Os3Ir2ZnSi4 (space group R-3m) (compare: mixture) was studied in PBEsol against the same mixture relaxed again, where its E(compound) − E(competing-phase mixture) in PBEsol equals 55 meV/atom.